{"formula": "Cu2SiS3", "sg": "Cmc2_1", "case": "p-type conduction", "xc": "HSE06 with spin–orbit coupling", "Seebeck coefficient at 300 K (doping 1e+18 per cm³) [μV/K]": 513, "Seebeck coefficient at 300 K (doping 1e+19 per cm³) [μV/K]": 318, "Seebeck coefficient at 300 K (doping 1e+20 per cm³) [μV/K]": 144, "Seebeck coefficient at 300 K (doping 1e+21 per cm³) [μV/K]": 57}
{"formula": "gamma′-Cu3Al", "case": "Ti at infinite dilution", "xc": "DFT-r2SCAN", "remark": "it replaces Al", "heat of solution at saturation [eV]": 0.53, "change of volume [Å³ per solute atom]": 2.3}